Computed values

- orthorhombic BeSiAsP (No. 24), point defect V_{As}: HSE (+/0) donor level above the valence band 0.84 eV, (+/0) donor level below the conduction band 0.69 eV, (0/-) acceptor level above the valence band 1.35 eV, (0/-) acceptor level below the conduction band 0.18 eV
- hexagonal Sc7Pt3 (No. 186): r²SCAN electronic density of states at the Fermi level N(EF) 1.22 per eV per atom